Computed values

ZnV₃O₈ (Iba2) was studied in r2SCAN+U, where its isochoric heat capacity (50 K) equals 29 J/(mol K), its isochoric heat capacity (100 K) equals 89 J/(mol K), its isochoric heat capacity (200 K) equals 173 J/(mol K), its isochoric heat capacity (298 K) equals 217 J/(mol K), its isochoric heat capacity (600 K) equals 270 J/(mol K) and its isochoric heat capacity (1000 K) equals 288 J/(mol K). Within self-consistent phonons (a learned potential corrected by r2SCAN, on DFT's structure as the potential relaxed it when warm), BaSr₂(PO₄)₂ (R3̄m) (temperature: 300) is found to have a vibrational entropy at 300 K by SCPH in a potential corrected to r2SCAN of 265 J/(mol K), a temperature from which it is stable by SCPH in a potential corrected to r2SCAN of 0.0 K and an anharmonicity σ, without zero-point motion, at 300 K by SCPH in a potential corrected to r2SCAN of 0.18. Y₂Ag₂Al₃ (C2/m) was studied in r²SCAN, where its energy above hull equals 52 meV/atom, its cohesive energy equals 3.96 eV/atom, its states at Fermi level equals 0.38 per eV per atom, its unenhanced Sommerfeld coefficient equals 6.30 mJ/(mol K²) and its density equals 5.49 g/cm³. Fe₃Ge₂O₈ (P2₁/c) was studied in r2SCAN+U, where its vibrational entropy (50 K) equals 9 J/(mol K), its vibrational entropy (100 K) equals 47 J/(mol K), its vibrational entropy (200 K) equals 143 J/(mol K), its vibrational entropy (298 K) equals 229 J/(mol K), its vibrational entropy (600 K) equals 420 J/(mol K) and its vibrational entropy (1000 K) equals 576 J/(mol K). GaAl₂N₂Sb (P2₁) was studied in PET-OMAD-S (machine-learned potential), where its lowest optical phonon at the zone centre (negative if imaginary) equals 101.9 cm⁻¹, its mean linear thermal expansion coefficient at 300 K equals 5.757 10⁻⁶/K, its mean Grüneisen parameter at 300 K equals 0.944, its heat capacity at constant pressure at 300 K equals 118.56 J/(mol K) and its entropy at 298.15 K equals 123.24 J/(mol K). Within r²SCAN, La₂Au₇Zn₁₂ (P3̄) is found to have an energy above hull of 48 meV/atom, a cohesive energy of 2.75 eV/atom, a states at Fermi level of 0.40 per eV per atom, an unenhanced Sommerfeld coefficient of 19.7 mJ/(mol K²), a density of 10.41 g/cm³ and a formation energy with spin-orbit coupling of -0.411 eV/atom. Within r²SCAN, ScMo2Al (P4mm) is found to have an energy above hull of 56 meV/atom, a cohesive energy of 4.93 eV/atom, a states at Fermi level of 0.35 per eV per atom, an unenhanced Sommerfeld coefficient of 3.32 mJ/(mol K²) and a density of 6.45 g/cm³. Zr₁₂Co₆Sn (Im3̄) was studied in r²SCAN, where its energy above hull equals 110 meV/atom, its cohesive energy equals 5.44 eV/atom, its states at Fermi level equals 1.11 per eV per atom, its unenhanced Sommerfeld coefficient equals 49.6 mJ/(mol K²), its density equals 7.11 g/cm³ and its formation energy with spin-orbit coupling equals -0.181 eV/atom. Sr2Au3Sb (Fmmm) was studied in r²SCAN, where its energy above hull equals 43 meV/atom, its cohesive energy equals 3.60 eV/atom, its states at Fermi level equals 0.33 per eV per atom, its unenhanced Sommerfeld coefficient equals 4.74 mJ/(mol K²), its density equals 9.13 g/cm³ and its formation energy with spin-orbit coupling equals -0.859 eV/atom. PbV2O6 (C2/m) was studied in r2SCAN+rVV10, where its vibrational entropy (50 K) equals 22.5 J/(mol K), its vibrational entropy (100 K) equals 63.0 J/(mol K), its vibrational entropy (200 K) equals 137.7 J/(mol K), its vibrational entropy (298 K) equals 198.9 J/(mol K), its vibrational entropy (600 K) equals 330.3 J/(mol K) and its vibrational entropy (1000 K) equals 438.3 J/(mol K). Within r²SCAN, Ca₂AuZn₃ (Cm) is found to have an energy above hull of 10 meV/atom, a cohesive energy of 2.48 eV/atom, a states at Fermi level of 0.55 per eV per atom, an unenhanced Sommerfeld coefficient of 7.86 mJ/(mol K²), a density of 6.27 g/cm³ and a formation energy with spin-orbit coupling of -0.488 eV/atom. AlSiCN (Pmn2₁) was studied in first-order quasi-harmonic phonons in HSE06 (with r2SCAN's k-mesh correction), where its mean linear thermal expansion at 300 K by HSE06 equals 2.7 10⁻⁶/K, its mean linear thermal expansion from 300 to 1000 K by HSE06 equals 4.4 10⁻⁶/K, its mean Grüneisen parameter at 300 K by HSE06 equals 0.76, its thermal pressure coefficient at 300 K by HSE06 equals 1.72 MPa/K, its Reuss bulk modulus at 300 K by HSE06 equals 215.4 GPa and its heat capacity at constant pressure at 300 K by HSE06 equals 57.2 J/(mol K). hexagonal close-packed Ti was studied in PBEsol+DMFT, where its electronic heat capacity coefficient γ equals 2.667 mJ/(mol K²). As measured, Ti (P63/mmc) has a Sommerfeld coefficient of 3.41 mJ/(mol K²). La₂Zn (I4/mmm) was studied in r²SCAN, where its energy above hull equals 0.0 meV/atom, its cohesive energy equals 3.35 eV/atom, its states at Fermi level equals 0.70 per eV per atom, its unenhanced Sommerfeld coefficient equals 4.98 mJ/(mol K²) and its density equals 6.26 g/cm³. Within PBEsol+DMFT, YNiB₂ (Amm2) is found to have an electronic heat capacity coefficient γ of 6.788 mJ/(mol K²). Within r²SCAN, Sr₂Ir₇In₁₂ (P6̄) is found to have an energy above hull of 31 meV/atom, a cohesive energy of 4.25 eV/atom, a states at Fermi level of 0.51 per eV per atom, an unenhanced Sommerfeld coefficient of 25.4 mJ/(mol K²), a density of 10.86 g/cm³ and a formation energy with spin-orbit coupling of -0.314 eV/atom. LaPdSb (P6₃/mmc) was studied in r2SCAN+rVV10, where its energy above hull equals 0.0 meV/atom, its cohesive energy equals 5.09 eV/atom, its states at Fermi level equals 0.18 per eV per atom, its unenhanced Sommerfeld coefficient equals 1.29 mJ/(mol K²), its density equals 8.07 g/cm³ and its formation energy with spin-orbit coupling equals -1.261 eV/atom. Within r2SCAN+U+rVV10, MnCr2O8 (P-3) is found to have an isochoric heat capacity (50 K) of 28 J/(mol K), an isochoric heat capacity (100 K) of 77 J/(mol K), an isochoric heat capacity (200 K) of 150 J/(mol K), an isochoric heat capacity (298 K) of 191 J/(mol K), an isochoric heat capacity (600 K) of 244 J/(mol K) and an isochoric heat capacity (1000 K) of 262 J/(mol K). Within r2SCAN+rVV10, K₃Fe₂Se₄ (Pnma) is found to have an isochoric heat capacity (50 K) of 91.8 J/(mol K), an isochoric heat capacity (100 K) of 162.9 J/(mol K), an isochoric heat capacity (200 K) of 204.3 J/(mol K), an isochoric heat capacity (298 K) of 215.1 J/(mol K), an isochoric heat capacity (600 K) of 222.3 J/(mol K) and an isochoric heat capacity (1000 K) of 223.2 J/(mol K). Hf5Al3C (P63/mcm) was studied in r²SCAN, where its energy above hull equals 71 meV/atom, its cohesive energy equals 6.10 eV/atom, its states at Fermi level equals 0.67 per eV per atom, its unenhanced Sommerfeld coefficient equals 14.13 mJ/(mol K²), its density equals 10.09 g/cm³ and its formation energy with spin-orbit coupling equals -0.526 eV/atom. Within r²SCAN, LiPr₂RhO₆ (P2₁/c) is found to have an energy above hull of 0.0 meV/atom, a states at Fermi level of 0.12 per eV per atom, an unenhanced Sommerfeld coefficient of 2.7 mJ/(mol K²), a density of 6.73 g/cm³ and a net moment without 4f moments of 2 μB per formula unit. Within r²SCAN, EuFe₄P₁₂ (Im3̄) is found to have an isochoric heat capacity (50 K) of 27 J/(mol K), an isochoric heat capacity (100 K) of 124 J/(mol K), an isochoric heat capacity (200 K) of 287 J/(mol K), an isochoric heat capacity (298 K) of 352 J/(mol K), an isochoric heat capacity (600 K) of 405 J/(mol K) and an isochoric heat capacity (1000 K) of 416 J/(mol K). Th6Cd23 (Fm-3m) was studied in r²SCAN, where its energy above hull equals 18 meV/atom, its cohesive energy equals 2.24 eV/atom, its states at Fermi level equals 0.41 per eV per atom, its unenhanced Sommerfeld coefficient equals 27.8 mJ/(mol K²), its density equals 9.59 g/cm³ and its formation energy with spin-orbit coupling equals -0.160 eV/atom. Within r²SCAN, NASICON Ti₂(PO₄)₃ is found to have a vibrational entropy (50 K) of 20 J/(mol K), a vibrational entropy (100 K) of 71 J/(mol K), a vibrational entropy (200 K) of 185 J/(mol K), a vibrational entropy (298 K) of 287 J/(mol K), a vibrational entropy (600 K) of 517 J/(mol K) and a vibrational entropy (1000 K) of 716 J/(mol K).